Calculated properties

Calculations on N at the O position in clinopyroxene zinc metasilicate (Wyckoff site 8f, x = 0.14, y = 0.47, z = 0.47) with r²SCAN with HSE06 band edges yield a number of singly occupied orbitals in the +1 charge state of 2, a number of singly occupied orbitals in the 0 charge state of 1 and a number of singly occupied orbitals in the -1 charge state of 0.00.
With r2SCAN, we obtain for L12 Ni3Ge [Pm-3m] (+1.6% [111] uniaxial strain) a lowest zone-centre optic mode frequency (negative when imaginary) of 159.0 1/cm.
With r²SCAN+U, we obtain for Ca3MgMnO6 [R-3c] an energy above the convex hull of 0.0 meV atom⁻¹ and a density ρ of 3.88 g cm⁻³.
Calculations on Li2CeBr6 [P-31c] with r²SCAN+rVV10 yield a principal EFG component V_zz at the Ce site of 3.48 ×10²¹ V/m², a (V_xx − V_yy)/V_zz at the Ce site of 0.00, a principal EFG component V_zz at the Br site of 5.35 ×10²¹ V/m², a (V_xx − V_yy)/V_zz at the Br site of 0.23, a Br quadrupolar coupling constant C_Q (absolute value) of 39.9 MHz and a highest nuclear quadrupole resonance frequency of bromine of 20.1 MHz.
Calculations on Au2Bi2Sb [R-3m] with r²SCAN+rVV10 yield an avg. Bader charge (Au) of -0.59 e, an avg. Bader charge (Bi) of 0.34 e and an avg. Bader charge (Sb) of 0.51 e.
Calculations on tetragonal palladium zinc phosphide Pd5ZnP [P4/mmm] with r2SCAN yield a ρ_a(300 K) of 13 uOhm cm and a c-axis resistivity at 300 K of 11 uOhm cm.
With vdW-DF3-opt2, we obtain for tetragonal Cs2Mg2PAs [P4mm] (remark: doubtful: it includes the strain energy of another functional's geometry) a formation energy of -0.72 eV per atom.
With r²SCAN+rVV10 shifted to the HSE06 gap, we obtain for monoclinic Na2YSbTe4 [P2/m] a computed onset–gap separation (E_onset − E_gap) of 0.49 eV, an energy at which direct absorption first reaches 10 per micrometre of 2.17 eV, a direct optical absorption coefficient α at λ = 589 nm of 5.3 per μm and a η_max of an ideal 0.5 μm thick solar cell (direct transitions only) of 18.4 %.
With r²SCAN on a learned potential's paths, we obtain for Ir interstitial migration in NiAs-type IrSn [P63/mmc] (path: the easiest) a barrier height for migration of 2.39 eV.
With r2SCAN, we obtain for Ti2W3N5 [Ama2] a volume of 9.8 Å³ per atom.
Calculations on monoclinic Mg2Pd2Al intermetallic [C2/m] with WC yield a density of states N(E) averaged over approximately E_F ± 0.4 eV of 0.356 states/eV per atom.
Calculations on Ag3Br4 [I41/amd] with r²SCAN+rVV10 yield a real dielectric function ε_1(633 nm) of 2.2 and an ε_2 at 633 nm of 1.4.
Calculations on Sc3Mg2Ir [Cmmm] with r2SCAN yield a formation energy of -0.44 eV per atom.
With r²SCAN with HSE06 band edges, we obtain for Zr at the Lu position in orthorhombic lutetium tungsten oxide Lu2WO6 [P212121] (position 4a, x/a = 0.01, y/b = 0.1, z/c = 0.47) (remark: further charges may be stable) a number of singly occupied orbitals in the +1 charge state of 0.00 and a number of singly occupied orbitals in the 0 charge state of 1.
Calculations on hexagonal HfPtAl intermetallic [P63/mmc] with PBEsol yield a volume of 16.6 Å³ per atom.
Calculations on electrons in AuGeP [C2] with r²SCAN+SOC (remark: The undoped crystal's own electrons and holes change the coefficient by 10 μV/K or more up to 10¹⁸ per cm³ at 600 K and up to 10¹⁹ at 900 K, and the second set's often at heavier doping and lower temperature too. Those values, of which some even have their sign reversed, hang on the gap, and on giving electrons and holes the same relaxation time. r2SCAN usually makes a gap too narrow. HSE06 gives these bands a gap of 0.57 eV) yield a thermopower at 300 K for a doping level of 1e+18 cm⁻³ of -364 μV/K, a thermopower at 300 K for a doping level of 1e+19 cm⁻³ of -189 μV/K, a thermopower at 300 K for a doping level of 1e+20 cm⁻³ of -86 μV/K and a thermopower at 300 K for a doping level of 1e+21 cm⁻³ of -55 μV/K.
Calculations on an a-Zn0.7La0.3O0.84N0.21 gate dielectric on 4H-SiC with r²SCAN with hybrid band edges (remark: a learned potential made the glass; this method failed a lab check: barrier for electrons) yield an electron injection barrier of -1.105 eV.
Calculations on a (112) slab of D022 TaPt3 with r2SCAN yield an E_vac − E_F of 5.16 eV.
With r2SCAN, we obtain for tetragonal GdCu2Sn2 intermetallic [P4/nmm] a Gd-site μ_spin magnitude (incl. SOC) of 7.12 μB.
Calculations on monoclinic thallium lanthanum bromide Tl3LaBr6 [P21/c] with r²SCAN+rVV10 yield a bromine 4p occupation number per atom of 5.4 and a DOS-weighted average of E − E_VBM over occupied Br 4p states of -1.49 eV.
Calculations on orthorhombic BaV(BF4)F6 [Pnma] with r2SCAN yield a B–F nearest-neighbor distance of 1.40 angstrom, a V–F nearest-neighbor distance of 1.74 angstrom and a Ba–F nearest-neighbor distance of 2.62 angstrom.
With r²SCAN+rVV10, we obtain for hexagonal KMgHF2 [P63/mmc] a formation energy of -2.52 eV per atom.
With r2SCAN, we obtain for a-HfO2 with a Cr3W metal gate (remark: a learned potential made the glass; this method failed a lab check: effective work function on HfO₂) a gate electrode EWF of 3.903 eV.
Calculations on CaV4O10 [Pmm2] with r²SCAN+U yield a stiffness matrix element C11 of 201 GPa, a stiffness matrix element C12 of 96.2 GPa, a stiffness matrix element C13 of 31.6 GPa, a stiffness matrix element C22 of 172 GPa, a stiffness matrix element C23 of 26.9 GPa and a stiffness matrix element C33 of 43.8 GPa.